Calculated properties

According to r2SCAN meta-GGA, Au2HgSiSe4 (I-42m) has a unit-cell volume (Z = 2) of 408.0 Å³.